tetragonal LaPdGa3Ge (space group I4mm, #107) was studied in r2SCAN, where its NN Pd–Ge separation equals 2.43 Å, its NN Pd–Ga separation equals 2.48 Å, its NN Ga–Ge separation equals 2.72 Å, its NN La–Ga separation equals 3.15 Å and its NN La–Ge separation equals 3.17 Å.